## monoclinic Na2LiIrO4 (space group P2/m)
HSE06 hybrid DFT results
calculated minimum direct energy gap: 2.42 eV

## scheelite-type EuMoO4
r2SCAN meta-GGA results
calculated bandgap: 0.00 eV

## monoclinic K2AcPuSe4 (space group P2/m)
r²SCAN+rVV10 results
effective DOS N_v (T = 300 K): 9.3e+19 per cm³
separation of the two highest valence bands in the VBM spin channel: 0.02 eV
energy distance to the opposite-spin VBM: 1.11 eV

## hexagonal Mg2ZrZn6 (space group P6/mmm)
BEEF-vdW results
electronic DOS in a window of about ±0.2 eV centered on the Fermi energy: 0.474 states/eV per atom